At the r2SCAN meta-GGA level, LaNaO₁₂P₄ (P2₁/c) shows a per-atom electron population of the occupied La(5d) states of 1.0, a VBM-referenced center of mass of the occupied La 5d partial DOS of -3.26 eV, a per-atom electron population of the occupied La(4f) states of 0.2, a VBM-referenced center of mass of the occupied La 4f partial DOS of -1.96 eV, a per-atom electron population of the occupied P(3p) states of 1.1 and a VBM-referenced center of mass of the occupied P 3p partial DOS of -5.40 eV. According to r2SCAN+U+rVV10, K2TlTiBr6 (P-1) has a per-atom electron population of the occupied K(3p) states of 6.0, a VBM-referenced center of mass of the occupied K 3p partial DOS of -13.10 eV, a per-atom electron population of the occupied Tl(6s) states of 1.9, a VBM-referenced center of mass of the occupied Tl 6s partial DOS of -3.99 eV, a per-atom electron population of the occupied Tl(6p) states of 0.9 and a per-atom electron population of the occupied Ti(3d) states of 2.4. At the r2SCAN meta-GGA level, Eu₆O₁₂U (R3̄) shows a per-atom electron population of the occupied Eu(5d) states of 1.1, a VBM-referenced center of mass of the occupied Eu 5d partial DOS of -3.01 eV, a per-atom electron population of the occupied Eu(4f) states of 6.2, a VBM-referenced center of mass of the occupied Eu 4f partial DOS of -0.99 eV, a per-atom electron population of the occupied U(6d) states of 1.7 and a VBM-referenced center of mass of the occupied U 6d partial DOS of -4.18 eV. According to r2SCAN meta-GGA, Ag2Se (P212121) has a per-atom electron population of the occupied Ag(4d) states of 9.8, a band center ε_4d − E_F of occupied Ag states of -3.92 eV, a per-atom electron population of the occupied Se(4p) states of 4.9 and a band center ε_4p − E_F of occupied Se states of -3.00 eV. According to r2SCAN meta-GGA, CaCuGe₂Ir (I4̄m2) has a per-atom electron population of the occupied Ge(4p) states of 3.2 and a band center ε_4p − E_F of occupied Ge states of -3.74 eV. According to r2SCAN meta-GGA, F₂KTl (P2₁/m) has a per-atom electron population of the occupied K(3p) states of 6.0, a VBM-referenced center of mass of the occupied K 3p partial DOS of -12.16 eV, a per-atom electron population of the occupied Tl(6s) states of 1.7, a VBM-referenced center of mass of the occupied Tl 6s partial DOS of -3.02 eV, a per-atom electron population of the occupied Tl(6p) states of 0.6 and a VBM-referenced center of mass of the occupied Tl 6p partial DOS of -2.93 eV. According to r2SCAN+rVV10, C₁₂H₁₂CuN₂O₂S (P1̄) has a per-atom electron population of the occupied C(2p) states of 2.7, a VBM-referenced center of mass of the occupied C 2p partial DOS of -5.39 eV, a per-atom electron population of the occupied O(2p) states of 4.5, a VBM-referenced center of mass of the occupied O 2p partial DOS of -4.31 eV, a per-atom electron population of the occupied S(3p) states of 4.3 and a VBM-referenced center of mass of the occupied S 3p partial DOS of -1.85 eV. At the r2SCAN meta-GGA level, F₇Fr₃Ge (P4/mbm) shows a per-atom electron population of the occupied Ge(4s) states of 0.5, a VBM-referenced center of mass of the occupied Ge 4s partial DOS of -8.00 eV, a per-atom electron population of the occupied Ge(4p) states of 0.7, a VBM-referenced center of mass of the occupied Ge 4p partial DOS of -5.24 eV, a per-atom electron population of the occupied F(2p) states of 5.7 and a VBM-referenced center of mass of the occupied F 2p partial DOS of -2.86 eV.